* RbTaN2 (space group No. 166): DFT (PBE) density 8.26 g/cm³, energy above competing phases 225 meV/atom, cohesive energy 5.55 eV/atom
* RbLiPtTe2 (space group No. 11): r²SCAN+rVV10 energy of formation -0.83 eV per atom
* Sr5(BO3)3Cl (space group No. 20): DFT (r2SCAN) energy of formation -3.08 eV per atom
* zinc-blende InP (space group No. 216), under biaxial strain of -0.5% in the (001) plane: DFT (PBEsol) longitudinal speed of sound in a polycrystal 4.811 km/s, transverse speed of sound in a polycrystal 2.588 km/s, elastic Debye temperature 293.0 K [measured: unstrained InP (F-43m): longitudinal speed of sound 5.13 km/s, transverse speed of sound 3.08 km/s; unstrained InP (zincblende, F-43m): Debye temperature 321 K (300 K)]
* SrBi (space group No. 194): DFT (r2SCAN) net moment 0.00 μB per atom
* ordered Sn0.5Si0.5O2 (space group No. 88): DFT (PBEsol) density 5.966 g/cm³, mean distance to the nearest neighbour 1.736 Å, lattice constant a 4.684 Å, lattice constant c 10.70 Å, mean distance from the Sn site to its 8 nearest neighbours 2.198 Å
* BiCdS2Br (space group No. 12): r²SCAN+rVV10 density 6.24 g/cm³, energy above competing phases -21 meV/atom, cohesive energy 3.03 eV/atom
* GeC (space group R-3m), +2.4% uniaxial strain along [0001]: PBEsol on HSE06 bands + spin-orbit coupling electron mobility at 300 K (mean over directions) 467.0 cm²/(V s), electron mobility at 300 K (along the stress) 635.3 cm²/(V s), electron mobility at 300 K (across the stress, on average) 382.9 cm²/(V s)